First-principles data

Formula	Symmetry	Functional	Remark	Result
Y<sub>3</sub>GdO<sub>6</sub>	C2, #5	r²SCAN and HSE06	-	elastic stiffness constant C<sub>46</sub> -0.2 GPa
Zn<sub>2</sub>Ir<sub>4</sub>FeHf	P4/mmm, #123	r²SCAN + spin-orbit coupling	-	local orbital moment on Hf for spin quantisation along the c axis 0.000 μB; local orbital moment on Fe for spin quantisation along the c axis 0.090 μB
cubic CoSi<sub>2</sub>(111) grown on orthorhombic Si<sub>2</sub>N<sub>2</sub>O(010)	-	r²SCAN+rVV10	this method failed a lab check: work of separation	work of separation (WoS) 2.04 J/m^2
Ga<sub>2</sub>Ti<sub>5</sub>Te<sub>2</sub>	Cmce, #64	DFT-r2SCAN	-	density of states at the Fermi level with spin-orbit coupling 0.43 per eV per atom
Pr<sub>5</sub>O<sub>10</sub>Te<sub>2</sub>Br<sub>3</sub>	C2/m, #12	DFT-r2SCAN	-	formation energy from the elements -2.73 eV per atom
Nb2S	P4/nmm	PBEsol+DMFT	-	max. long-lived d moment (PM state) 0.115 μB; highest instantaneous on-site magnetic moment of the d electrons 1.709 μB; mass enhancement factor 1.109
WHfO<sub>4</sub>	P4/nmm, #129	DFT-r2SCAN	-	a 3.548 angstrom; lattice constant c 9.793 angstrom; D<sub>calc</sub> 11.48 g/cm³; mean nearest-neighbour (NN) spacing 2.148 angstrom; shortest interatomic distance 2.135 angstrom
Al<sub>5</sub>NiCo<sub>2</sub>Ru<sub>2</sub>	R-3m, #166	DFT-r2SCAN	-	mean atomic volume 12.2 Å^3/atom